Simulation summary

PbSn2GeSe2Te2 [Pm] by DFT-HSE06 -> calculated electronic band gap 0.63 eV
GeSe2 [I-42d], at 4 GPa by DFT-PBEsol -> calculated electronic band gap 0.51 eV [expt.: GeSe2 (amorphous) at ambient pressure: optical gap = 2.2 eV (optical absorption)]